Task: estimate the DFT (r2SCAN) result for a self-trapped hole in Li3Zn2SbO6 [C2/m].
Answer: trapping energy 0.65 eV, level above valence band 1.75 eV, distortion energy 1.10 eV and hopping barrier 0.23 eV